Simulation summary

At the MS2 level, Br2Cl2Cs2Mg (#139) (remark: doubtful: it includes the strain energy of another functional's geometry) shows a mixing energy relative to Cs2MgCl4 and Cs2MgBr4 in the I4/mmm structure of -12.14 meV atom⁻¹.